## Fr5InTe4 (space group P-42m)
r2SCAN+rVV10 results
net moment: 0.00 μB per formula unit

## tetragonal Pd₆FeMn (space group P4/mmm)
PBEsol results
net moment: 8.89 μB per formula unit

## triclinic Sb₄Se₅S (space group P1̄)
r2SCAN+rVV10 results
net moment: 0.00 μB per formula unit

## MoVP2F2 (space group P-6m2)
LAK results
remark: another spin order may be lower
net moment: 0.63 μB per formula unit

## hexagonal W₉Ta₂N₁₈ (space group P6̄2m)
r2SCAN results
net moment: 0.00 μB per formula unit

## monoclinic IrFe₂ (space group C2/m)
r2SCAN results
net moment: 6.49 μB per formula unit

## rhombohedral TcNaO₂ (space group R3̄m)
r2SCAN results
remark: the magnetic order is undecided
net moment: 2.0 μB per formula unit

## tetragonal Fe₃MnHf₄ (space group P4/mmm)
LDA results
net moment: 0.22 μB per formula unit